Simulation summary

Pnna GeAsSe(001) on Pm-3m Ca3BiN(100) / r2SCAN+rVV10 with HSE06 band edges / valence offset (film less substrate) -1.65 eV
orthorhombic Ca3GeO(110)/trigonal MgAl2C2(0001) / r2SCAN+rVV10 with HSE06 band edges / valence offset (film less substrate) 0.937 eV / conduction offset (film less substrate) -0.980 eV
R3m MoS2(0001) on R-3m MgCN2(01-12) / r2SCAN+rVV10 with HSE06 band edges / valence offset (film less substrate) 0.72 eV / conduction offset (film less substrate) -2.89 eV
tetragonal zinc silicon arsenide (110)/cubic germanium(110) / r2SCAN+rVV10 with HSE06 band edges / valence offset (film less substrate) -0.795 eV / conduction offset (film less substrate) 0.228 eV
tetragonal CdZnTe2(001) [zincblende (100)]/cubic barium stannate (100) / r2SCAN+rVV10 with HSE06 band edges / valence offset (film less substrate) 2.50 eV / conduction offset (film less substrate) 1.44 eV
P4/nmm LaCuOS(102) on F-43m AlAs(110) / r2SCAN+rVV10 with HSE06 band edges / valence offset (film less substrate) -0.16 eV / conduction offset (film less substrate) 0.72 eV
monoclinic hafnium triselenide (001)/titanium dioxide (110) (P42/mnm) / r2SCAN+rVV10 with HSE06 band edges / valence offset (film less substrate) 2.34 eV / conduction offset (film less substrate) -0.211 eV
Cmcm Al2TiO5(010) on Fd-3m Ge(111), fit 2 / r2SCAN+rVV10 with HSE06 band edges / valence offset (film less substrate) -3.73 eV / conduction offset (film less substrate) 0.322 eV
orthorhombic InSbS3(001)/antifluorite potassium telluride (111) / r2SCAN+rVV10 with HSE06 band edges / valence offset (film less substrate) -1.78 eV / conduction offset (film less substrate) -2.41 eV
Fm-3m LiBr(110) on C2/c Nb2O5(100) / r2SCAN+rVV10 with HSE06 band edges / valence offset (film less substrate) 2.02 eV / conduction offset (film less substrate) 4.04 eV
trigonal hafnium diselenide (0001)/palmierite-type barium orthovanadate (0001) / r2SCAN+rVV10 with HSE06 band edges / valence offset (film less substrate) 0.145 eV / conduction offset (film less substrate) -4.20 eV
α-Bi2Ti4O11(100)/cubic aluminum phosphide (100) / r2SCAN+rVV10 with HSE06 band edges / valence offset (film less substrate) -1.75 eV / conduction offset (film less substrate) -0.46 eV
orthorhombic ScAlN2(010) [wurtzite (10-10)]/cubic silicon(110), lattice match 3 / r2SCAN+rVV10 with HSE06 band edges / valence offset (film less substrate) -2.40 eV / conduction offset (film less substrate) 0.695 eV
Pn-3m SiC2N4(110) on Pm-3m KTaO3(110) / r2SCAN+rVV10 with HSE06 band edges / valence offset (film less substrate) 0.164 eV / conduction offset (film less substrate) 2.30 eV
I4mm BaSrTi2O6(110) [perovskite (100)] on Pm-3m SrTiO3(100) / r2SCAN+rVV10 with HSE06 band edges / valence offset (film less substrate) 0.134 eV / conduction offset (film less substrate) 0.104 eV
trigonal lanthanum oxysulfide (01-11)/tetragonal Th2N2Te(102) / r2SCAN+rVV10 with HSE06 band edges / valence offset (film less substrate) -2.38 eV / conduction offset (film less substrate) -0.346 eV
tetragonal manganese(II) fluoride (110)/zinc-blende beryllium telluride (110) / r2SCAN+rVV10 with HSE06 band edges / valence offset (film less substrate) -2.53 eV / conduction offset (film less substrate) -0.0916 eV
β-Mg2Si(111)/cubic gallium arsenide (111)B, lattice match 2 / r2SCAN+rVV10 with HSE06 band edges / valence offset (film less substrate) -0.612 eV / conduction offset (film less substrate) -1.38 eV
cubic aluminum antimonide (110)/tetragonal InGaSb2(112) [zincblende (110)] / r2SCAN+rVV10 with HSE06 band edges (remark: not checked against measurements) / valence offset (film less substrate) -0.62 eV / conduction offset (film less substrate) 0.82 eV
P42/nmc ZrO2(001) on Pm-3m CsCl(100) / r2SCAN+rVV10 with HSE06 band edges / valence offset (film less substrate) -0.11 eV / conduction offset (film less substrate) -1.01 eV
P-3m1 La2O2S(01-11) on R-3m RbHoSe2(10-14), fit 3 / r2SCAN+rVV10 with HSE06 band edges (remark: 4f levels left out) / valence offset (film less substrate) -1.26 eV / conduction offset (film less substrate) 0.254 eV
tetragonal copper indium diselenide (101)/tetragonal silver gallium selenide (101) / r2SCAN+rVV10 with dielectric-dependent hybrid r2SCAN band edges (remark: not checked against measurements) / valence offset (film less substrate) 0.47 eV / conduction offset (film less substrate) -0.36 eV
cubic gallium phosphide (110)/ilmenite-type calcium stannate (01-12) / r2SCAN+rVV10 with HSE06 band edges / valence offset (film less substrate) 2.99 eV / conduction offset (film less substrate) 0.404 eV
cubic aluminum arsenide (110)/monoclinic niobium pentoxide (100) / r2SCAN+rVV10 with HSE06 band edges / valence offset (film less substrate) 2.90 eV / conduction offset (film less substrate) 0.775 eV